First-principles data

formula  symmetry  case  theory  result
CuAuGa2O4  P-6m2  N on O's site, site 2h at 1/3 2/3 0.32  r2SCAN with HSE06 band edges  unpaired electron number in the q = 0 state 1; unpaired electron number in the q = -1 state 0.00
Hf$_2$AgC  #63  -  DFT (r2SCAN)  L* 77; CIE a* -2; CIELAB b* (+ yellow, − blue) 10; chroma (C*$_{ab}$) 11
TbCo12B6  R-3m  -  DFT (r2SCAN)  single-crystal elastic constant C11 368 GPa; single-crystal elastic constant C12 159 GPa; single-crystal elastic constant C13 127 GPa; single-crystal elastic constant C33 396 GPa; single-crystal elastic constant C44 131 GPa; single-crystal elastic constant C14 -22.7 GPa
Cu$_7$GaAl$_4$  #2  -  DFT (r2SCAN)  single-crystal elastic constant C44 65.0 GPa; single-crystal elastic constant C55 77.8 GPa; single-crystal elastic constant C66 55.4 GPa; single-crystal elastic constant C14 -0.5 GPa; single-crystal elastic constant C15 -8.9 GPa; single-crystal elastic constant C16 7.2 GPa